DFT results

formula & space group & functional & distance to the convex hull [meV per atom] & E$_{coh}$ per atom [eV atom⁻¹] & density of states at the Fermi energy [per eV per atom] & Sommerfeld parameter γ from the bare DOS at E$_F$ [mJ/(mol K²)] & density [g/cc] \\
\hline
tetragonal Ni$_6$Zn$_2$N & P4/mmm, No. 123 & r2SCAN meta-GGA & 39 & 4.10 & 0.52 & 11.07 & 8.62 \\